First-principles data

According to r2SCAN, Na2Pd6P [#225] has an average QTAIM charge of Na of 0.80 e, an average QTAIM charge of Pd of -0.31 e and an average QTAIM charge of P of 0.24 e.